First-principles data

[r2SCAN+rVV10 with HSE06 band edges] Pm-3m Ti3AlN(100) on P21/c As2Se3(010) (remark: this method failed a lab check: a barrier's change between two metals on one substrate): electron Schottky barrier = 1.34 eV, hole Schottky barrier = 0.62 eV
[r²SCAN] Ti₄Ta₂Mo (space group #2): B0 = 147 GPa
[r²SCAN] La2Pd2Cu3 (space group C2/m): average atomic basin volume of lanthanum from Bader analysis = 22.4 Å^3, average atomic basin volume of palladium from Bader analysis = 23.2 Å^3, average atomic basin volume of copper from Bader analysis = 16.6 Å^3
[r2SCAN+rVV10 with HSE06 band edges] Ga4Sb3As (space group I-42m), Sb on Ga's site: zero-phonon line (ZPL) for electron capture at q = +2 = 0.59 eV, Franck-Condon shift dFC for capture of an electron by a center of charge +2 = 0.14 eV, mean phonon energy ħω for electron capture at q = +2 = 19 meV, Huang–Rhys factor (lower bound) for electron capture in the +2 charge state = 7.6, classical barrier for nonradiative electron capture in the +2 charge state = 0.34 eV, emission peak energy for radiative electron capture in charge state +2 = 0.44 eV
[vdW-DF-cx] Cs₂HgCl₄ (space group #62): modulus of elasticity in shear (isotropic) = 4.12 GPa, orientation-averaged Young's modulus = 10.9 GPa, ν (polycrystalline) = 0.327, elastic constant C11 = 30.9 GPa, elastic constant C12 = 6.7 GPa, elastic constant C13 = 6.2 GPa
[r2SCAN+rVV10] KGdS₂ (space group #166): average electron effective mass = 0.68 m₀
[r2SCAN+rVV10] GeSb (space group #166): χ (monolayer) = 4.31 eV, layer height h from lowest to highest nucleus = 4.89 angstrom, strain ε of the layer when freed from the bulk = -0.5 %, centre-to-centre layer separation in the crystal = 8.09 angstrom, shortest distance between atoms in adjacent layers = 3.97 angstrom
[r2SCAN+rVV10 with HSE06 band edges] Bi₂Se₃(0001)/InN(0001)A heterojunction: VBM of Bi₂Se₃ relative to InN = 0.94 eV